First-principles data

We ran PET-OMat-S (machine-learned potential) on AgZnTe2 [I-42d] and found that its bulk modulus is 40 GPa.